DFT results

H4NF in P-43m by DFT-PBEsol → direction-averaged optical dielectric constant 2.540, static refractive index n(0) averaged over directions 1.594, optical birefringence (extraordinary minus ordinary) 0.000; vs measured: H4NF (solid, P63mc): refractive index = 1.315 (at 589 nm)
monoclinic K2Cd2STe2 in C2/m by r2SCAN+D4 → direction-averaged optical dielectric constant 5.194, static refractive index n(0) averaged over directions 2.279